{"compound": "BaPdTe2", "space_group": "I-4m2", "method": "PBEsol", "ΔH_f [eV atom⁻¹]": -0.99}